Calculated properties

## AuO in P4$_2$/mmc
r²SCAN results
magnetic moment per formula unit: 0.00 μB

## Co$_2$NiTa in Ama2
r²SCAN results
remark: the magnetic order is undecided
magnetic moment per formula unit: 0.00 μB

## BaFeSn in P-1
r²SCAN results
remark: the magnetic order is undecided
magnetic moment: 2.68 μB per formula unit

## Ga$_3$RbS$_5$ in P2$_1$
r²SCAN results
magnetic moment: 0.00 μB/formula unit

## Ca$_2$Se$_3$Y in P$\bar{3}$m1
r²SCAN results
magnetic moment per formula unit: 0.00 μB

## Ag$_2$Br$_6$Te in P2$_1$/c
r2SCAN+rVV10 results
net magnetic moment: 0.00 μB/formula unit

## CsO$_2$Sb in Pbcm
r2SCAN+rVV10 results
magnetic moment: 0.00 μB per formula unit

## Co$_2$FeNi in Cmmm
LDA results
remark: another spin order may be lower
total magnetic moment: 6.67 μB per formula unit

## CoGa$_2$GeNi$_2$ in Cmmm
r²SCAN results
total magnetization per formula unit: 0.00 μ_B

## La$_3$MgY$_2$ in P4/mmm
r²SCAN results
total magnetic moment: 0.95 μB/formula unit

## MnTiCl6 in R-3
r²SCAN results
remark: another spin order may be lower
magnetic moment: 5.00 μB/formula unit

## AlGaK$_2$Te$_4$ in C2
r2SCAN+rVV10 results
net magnetic moment: 0.00 μB per formula unit

## GdPd in Cmcm
vdW-DF2 results
remark: in its own antiferromagnetic order
magnetic moment: 0.00 μB per formula unit

## FeMnPt$_2$ in Pmmm
r²SCAN results
magnetic moment: 0.00 μB/formula unit

## BaCoN$_2$Sr in C2/m
r²SCAN results
magnetic moment: 0.00 μB per formula unit

## Hf$_2$N$_4$Zr$_3$ in P$\bar{3}$m1
r²SCAN results
total spin moment: 0.00 μB per formula unit

## Cs$_2$F$_6$HgPt in I4/mmm
r2SCAN+rVV10 results
magnetic moment: 0.00 μB/formula unit

## GeIr$_2$Ti in Fm$\bar{3}$m
r²SCAN results
total magnetic moment: 1.99 μB per formula unit

## Al$_3$Fe$_2$Ru in P4/mmm
r²SCAN results
remark: other calculations of this phase find no net moment
magnetic moment per formula unit: 3.13 μB

## PtRb$_2$Se$_2$ in Immm
r2SCAN+rVV10 results
net magnetic moment: 0.00 μB per formula unit

## Ir2B3 in P63/mmc
r²SCAN results
total magnetic moment: 0.00 μB per formula unit

## B$_3$CaLaN$_6$Th in P$\bar{1}$
r2SCAN+rVV10 results
total spin moment: 0.00 μB/formula unit

## MoNi$_2$S$_5$ in Pmn2$_1$
r2SCAN+rVV10 results
remark: the magnetic order is undecided
net magnetic moment: 0.00 μB/formula unit

## O$_6$Se$_2$Si in P2$_1$/c
r2SCAN+D4 results
total spin moment per formula unit: 0.00 μB

## Bi2Ge3Te6 in R3m
r2SCAN+D4 results
net magnetic moment: 0.00 μB/formula unit

## CuFeO$_6$Sm$_2$ in P2$_1$/c
r2SCAN+U results
remark: 4f moments left out
magnetic moment: 3.0 μB per formula unit

## TeZn in P6$_4$22
r2SCAN+rVV10 results
magnetic moment: 0.00 μB/formula unit

## Cd$_9$Fe$_3$Si in P6$_3$/mmc
PBE results
magnetic moment: 0.00 μB per formula unit

## Au$_3$BaSi in P4/nmm
r²SCAN results
net magnetic moment: 0.00 μB per formula unit

## TmAgMo2O8 in P4/nnc
HSE06 results
remark: 4f moments left out
net moment: 0.00 μB/formula unit

## Li$_3$O$_4$Sb in Cmcm
r²SCAN results
net moment: 0.00 μB/formula unit

## CeZrAs4 in P21/m
r²SCAN results
magnetic moment: 0.00 μB per formula unit